First-principles data

1. tetragonal Co2 Ir1 Ni1 (I4/mmm): PBEsol+DMFT electronic heat capacity coefficient γ 18.476 mJ/(mol K²)
2. monoclinic Au1 In1 Pt4 (P2_1/m): r2SCAN energy above hull 51 meV/atom, cohesive energy 5.00 eV/atom, states at Fermi level 0.61 per eV per atom, unenhanced Sommerfeld coefficient 8.64 mJ/(mol K²), density 18.58 g/cm³, formation energy with spin-orbit coupling -0.220 eV/atom
3. orthorhombic Ba1 C2 N4 Zn1 (Pbca): r2SCAN isochoric heat capacity (50 K) 33.6 J/(mol K), isochoric heat capacity (100 K) 72.0 J/(mol K), isochoric heat capacity (200 K) 114.4 J/(mol K), isochoric heat capacity (298 K) 136.0 J/(mol K), isochoric heat capacity (600 K) 167.2 J/(mol K), isochoric heat capacity (1000 K) 183.2 J/(mol K)
4. Cu2ZnSnTe2Se2 (C2): r2SCAN+rVV10 vibrational entropy (50 K) 50.4 J/(mol K), vibrational entropy (100 K) 129.6 J/(mol K), vibrational entropy (200 K) 244.8 J/(mol K), vibrational entropy (298 K) 320.0 J/(mol K), vibrational entropy (600 K) 456.0 J/(mol K), vibrational entropy (1000 K) 557.6 J/(mol K)